DFT results

## RbGeBr₃ (Pna2₁, no. 33)
r²SCAN+rVV10 results
elastic constant (C11): 19.1 GPa
elastic constant (C12): 12.9 GPa
elastic constant (C13): 6.2 GPa
elastic constant (C22): 18.3 GPa
elastic constant (C23): 8.5 GPa
elastic constant (C33): 30.6 GPa

## Li₂Ag₄P₆O₁₈·2H₂O (P1̄, no. 2)
r²SCAN results
elastic constant (C45): -4.8 GPa
elastic constant (C46): -2.0 GPa
elastic constant (C56): -2.5 GPa

## Ta2Nb5V (I4/mmm)
r²SCAN results
elastic constant (C11): 232 GPa
elastic constant (C12): 152 GPa
elastic constant (C13): 125 GPa
elastic constant (C33): 241 GPa
elastic constant (C44): 34.2 GPa
elastic constant (C66): 56.9 GPa

## HfVMo (Imma, no. 74)
r²SCAN results
elastic constant (C44): 60.7 GPa
elastic constant (C55): 46.3 GPa
elastic constant (C66): 47.6 GPa

## HfPd₉Zn₂ (P4/mmm, no. 123)
r²SCAN results
elastic constant (C11): 211 GPa
elastic constant (C12): 155 GPa
elastic constant (C13): 157 GPa
elastic constant (C33): 204 GPa
elastic constant (C44): 82.1 GPa
elastic constant (C66): 77.6 GPa

## Ca6PN2 (C2/m)
r²SCAN results
elastic constant (C11): 85.9 GPa
elastic constant (C12): 28.6 GPa
elastic constant (C13): 29.9 GPa
elastic constant (C22): 95.4 GPa
elastic constant (C23): 26.1 GPa
elastic constant (C33): 73.1 GPa

## Y₄Si₇ (C2/m, no. 12)
r²SCAN results
elastic constant (C11): 123 GPa
elastic constant (C12): 52.0 GPa
elastic constant (C13): 65.9 GPa
elastic constant (C22): 113 GPa
elastic constant (C23): 74.2 GPa
elastic constant (C33): 125 GPa

## Na₂ZnB₆O₁₁ (C2/c, no. 15)
r²SCAN results
elastic constant (C46): -4.5 GPa

## TiTa₆Mo₂ (C2/m, no. 12)
r²SCAN results
elastic constant (C46): -13.4 GPa

## monoclinic NiP2 (C2/c)
r²SCAN results
elastic constant (C44): 133 GPa
elastic constant (C55): 107 GPa
elastic constant (C66): 50.1 GPa
elastic constant (C15): -36.3 GPa
elastic constant (C25): -1.8 GPa
elastic constant (C35): -86.1 GPa

## Sc₃Ni₄Zn (R3̄m, no. 166)
r²SCAN results
elastic constant (C11): 186 GPa
elastic constant (C12): 99.2 GPa
elastic constant (C13): 86.9 GPa
elastic constant (C33): 195 GPa
elastic constant (C44): 27.9 GPa
elastic constant (C14): -6.2 GPa

## Pt₅AlSb (P4/mmm, no. 123)
r²SCAN results
elastic constant (C11): 273 GPa
elastic constant (C12): 162 GPa
elastic constant (C13): 172 GPa
elastic constant (C33): 282 GPa
elastic constant (C44): 89.2 GPa
elastic constant (C66): 104 GPa